First-principles data

formula; space group; method; result
Cu3WO6; Pa-3; DFT-r2SCAN; "unit cell volume (80 atoms) 934.4 Å³; volume per atom 11.68 Å³"
Cr2Pd4AgAu; I4/mmm; DFT-PBEsol; volume of the unit cell (16 atoms) 236.9 Å³
Ba2CrO2(CO3); Pmc21; r2SCAN+U+rVV10; unit-cell volume (Z = 2) 258.5 Å³
cubic BaPbO3; -; CHGNet 0.3.0 (machine-learned potential); "unit cell volume 83.20 Å³; number of atoms in the cell 5; volume per atom 16.64 Å³"
perovskite ScRhO3; -; DFT-r2SCAN; "conventional cell volume (20 atoms) 207.4 Å³; volume per atom 10.37 Å³"
MgCdTaPd9; I4/mmm; DFT-r2SCAN; unit-cell volume (48 atoms) 742.4 Å³
WPdPt; Cmcm; PET-OMat-S (machine-learned potential); "unit-cell volume 183.7 Å³; number of formula units Z 4"
Mg3BeTe4; P-43m; PET-OMat-S+D3(BJ) (machine-learned potential); "conventional cell volume 239.4 Å³; number of atoms in the cell 8; volume per atom 29.93 Å³"
B2AsSb; P-4m2; MACE-MPA-0+D3(BJ) (machine-learned potential); unit-cell volume (4 atoms) 62.52 Å³
WRuAg2; Amm2; PET-OMat-S (machine-learned potential); "volume of the conventional unit cell 261.6 Å³; number of formula units Z 4"
Ba5Ti2As6; Pbam; r2SCAN+rVV10; "cell volume V (Z = 2) 827.3 Å³; volume per atom 31.82 Å³"
Ca3V2O8; C2/m; DFT-r2SCAN; volume of the unit cell (Z = 2) 337.8 Å³
AgCo3CrSe5; R3m; DFT-r2SCAN; "unit cell volume (hexagonal axes) 1274 Å³; number of atoms in the cell 60"
PbSn; P63/mmc; PET-MAD-S 1.6 (machine-learned potential); "volume of the unit cell 130.0 Å³; number of formula units Z 2; volume per atom 32.50 Å³"
Cs2HgPb; Cmcm; DFT-PBE; "cell volume 806.7 Å³; number of formula units Z 4"
BaSr4O5; C2/m; r2SCAN+D4; "unit cell volume 357.3 Å³; number of formula units Z 2"